Simulation summary

Within vdW-DF2, Cu2ZnSnS4 in I-4 is found to have a conventional cell volume (Z = 2) of 367.7 Å³.
Within BEEF-vdW, Zr7Te in Fm-3m is found to have a unit cell volume (Z = 4) of 726.3 Å³ and a volume per atom of 22.70 Å³.
monoclinic TeSe2 in C2 was studied in PET-OMat-S+D3(BJ) (machine-learned potential), where its unit cell volume equals 161.4 Å³ and its number of formula units Z equals 2.
cubic MgCuAgZn in F-43m was studied in r²SCAN, where its unit cell volume equals 241.8 Å³ and its number of atoms in the cell equals 16.
KCuH2O2 in Pm was studied in SevenNet-0 (machine-learned potential), where its conventional cell volume equals 76.91 Å³, its number of atoms in the cell equals 6 and its volume per atom equals 12.82 Å³.
orthorhombic Mo3Co3Ag2 in Pmm2 was studied in EAM (force field), where its conventional cell volume (8 atoms) equals 122.6 Å³.
cubic Cu2RhSn in F-43m was studied in r²SCAN, where its unit-cell volume (Z = 4) equals 230.1 Å³.
Within r2SCANh, pyrite-type RuS2 in Pa-3 is found to have a unit cell volume of 177.1 Å³ and a number of formula units Z of 4.